Computed values

| compound | symmetry | functional | result |
|---|---|---|---|
| Y₃NTe₃ | Pnma | r2SCAN+rVV10 | Bader partial charge averaged over Y sites 1.90 e; Bader partial charge averaged over N sites -1.84 e; Bader partial charge averaged over Te sites -1.29 e |
| half-Heusler HfPtGe | - | DFT (r2SCAN) | elastic stiffness C11 228 GPa; elastic stiffness C12 132 GPa; elastic stiffness C44 85.6 GPa |